| compound | space group | method | r2SCAN Sommerfeld coefficient [mJ/(mol K²)] |
|---|---|---|---|
| Y₂ON | R3̄m, No. 166 | r2SCAN with the coupling to phonons | 3.29 |
| CoCuBe₂ | P4/mmm, No. 123 | r2SCAN with the coupling to phonons | 2.13 |
| MgIn | P4/mmm | r2SCAN with the coupling to phonons | 2.55 |
| Ca₂AlSiH₂ | R3m, No. 160 | r2SCAN with the coupling to phonons | 3.32 |
| CaRhH3 | Pm-3m | r2SCAN with the coupling to phonons | 2.29 |
| ZrCuSi₂ | P4/nmm, No. 129 | r2SCAN with the coupling to phonons | 4.59 |
| Lu₄Se₃S | R3̄m, No. 166 | r2SCAN with the coupling to phonons | 10.52 |
| ScTiMo2C4 | P-3m1 | r2SCAN with the coupling to phonons | 27.15 |